Computed values

crystal & space group & method & result \\
\hline
face-centered cubic Ir & - & PBE & unit cell volume (4 atoms) 57.98 Å³ \\
cubic Pd15Mn8Ge8F & F-43m & r²SCAN & unit cell volume (Z = 4) 1897 Å³ \\
CaPd2Sb & Fm-3m & PBE & unit cell volume 313.9 Å³; number of formula units Z 4; volume per atom 19.62 Å³ \\
rock-salt YN & Fm-3m & r²SCAN+rVV10 & unit cell volume 116.6 Å³; number of atoms in the cell 8 \\
W6IrAl & Pm-3 & HSE12 & unit cell volume 122.4 Å³; number of atoms in the cell 8; volume per atom 15.30 Å³ \\
LiGeP & P3m1 & PBEsol & unit cell volume 55.84 Å³; number of atoms in the cell 3 \\
tetragonal Ga4GeSb2S & I-42m & r²SCAN+rVV10 & unit cell volume 402.2 Å³; number of atoms in the cell 16 \\
C15 Ir2La & - & PBE0 & unit cell volume 451.7 Å³; number of atoms in the cell 24 \\
orthorhombic ordered Ga0.5Al0.5As0.5Sb0.5 & Pmm2 & MS2 & unit cell volume 103.0 Å³; number of atoms in the cell 4; volume per atom 25.75 Å³ \\
monoclinic K2SiSe4 & C2/m & r²SCAN+rVV10 & unit cell volume 837.8 Å³; number of formula units Z 4 \\
tetragonal HgTe & P4/mcc & r²SCAN & unit cell volume 678.4 Å³; number of atoms in the cell 16 \\
tetragonal Na2RbBN2 & I4/mmm & MS1 & unit cell volume 191.5 Å³; number of atoms in the cell 12; volume per atom 15.96 Å³ \\
K2Na2SSe & P4mm & LDA & unit cell volume (6 atoms) 151.9 Å³ \\
hexagonal Ga2La & P6/mmm & PBE & unit cell volume (Z = 1) 72.89 Å³ \\
Sr2CuAu3Sn4 & P-4m2 & r²SCAN & unit cell volume 244.8 Å³; number of formula units Z 1; volume per atom 24.48 Å³ \\
monoclinic Mo8Ni3N12 & C2/m & r²SCAN & unit cell volume (Z = 2) 458.6 Å³ \\